First-principles data

[r²SCAN] ilmenite-type LiTaO3 (space group R-3): magnetic moment = 0.00 μB/formula unit
[HSEsol] MnIn31O32 (space group I4mm) (remark: the magnetic order is undecided): total magnetic moment = 4.00 μB per formula unit
[LDA] CsRbRuCl4Br2 (space group I-4m2) (remark: another spin order may be lower): total spin moment per formula unit = 2.01 μB
[r2SCAN+rVV10] cubic perovskite SrNbO3 (space group Pm-3m): net moment = 0.00 μB/formula unit
[r²SCAN] Mn5GeSi2 (space group Amm2): magnetic moment = 14.34 μB/formula unit
[r2SCAN+rVV10] Cs5I4Br (space group R-3m): total spin moment = 0.00 μB per formula unit
[r²SCAN] CuIr24O52 (space group C2/m): total spin moment per formula unit = 0.00 μB
[r²SCAN] Sr2FeTiO6 (space group I4/m): net moment = 0.00 μB/formula unit
[r²SCAN] W7Os3B2C6 (space group P-6m2): total magnetic moment = 0.00 μB per formula unit
[r2SCAN+rVV10] lutetium orthoaluminate (space group R3c): total spin moment per formula unit = 0.00 μB
[r²SCAN] Ca2Cu2VO5 (space group Cmmm): total spin moment per formula unit = 0.00 μB
[GGA-PBE] Cu2Sc6S7 (space group R-3): net moment per formula unit = 0.00 μB